Computed values

- Na15Pb4 in #220: r2SCAN formation energy per atom -0.21 eV atom⁻¹
- TaMoSi3C5 in #156: WC (remark: doubtful: it includes the strain energy of another functional's geometry) formation energy per atom 0.02 eV atom⁻¹
- Au4AgIn in #12: optB86b-vdW (remark: doubtful: it includes the strain energy of another functional's geometry) formation energy per atom -0.10 eV atom⁻¹
- Ba2CuFe2F14 in #15: r2SCAN+U formation energy per atom -2.81 eV atom⁻¹
- Tl2NbI5 in P4/mmm: r2SCAN+rVV10 formation energy per atom -0.53 eV atom⁻¹
- KAgCu2Cl4 in I222: r2SCAN+rVV10 formation energy per atom -1.03 eV atom⁻¹
- BeZn2SeTe2 in #156: PET-OMAD-S (machine-learned potential) formation energy per atom -0.47 eV atom⁻¹
- SrNi2P2 in #139: SevenNet-l3i5 (machine-learned potential) formation energy per atom -0.81 eV atom⁻¹
- MgRh3B in #38: rev-vdW-DF2 (remark: doubtful: it includes the strain energy of another functional's geometry) formation energy per atom -0.35 eV atom⁻¹
- FrPuF6 in #148: r2SCAN formation energy per atom -3.40 eV atom⁻¹
- Sc2In3GaN6 in C2/m: PET-OMAD-S (machine-learned potential) formation energy per atom -0.60 eV atom⁻¹
- TaTiSi4 in #8: rMS-RPBEl (remark: doubtful: it includes the strain energy of another functional's geometry) formation energy per atom -0.05 eV atom⁻¹
- SrCuAs2 in #139: r2SCAN formation energy per atom -0.67 eV atom⁻¹
- MgSnBi2 in #122: PET-OMAD-S (machine-learned potential) formation energy per atom 0.03 eV atom⁻¹
- Co3NiAl2 in #8: HSE06 (remark: doubtful) formation energy per atom -0.38 eV atom⁻¹
- HfTi5Fe4Cu2 in #139: PBEsol formation energy per atom -0.29 eV atom⁻¹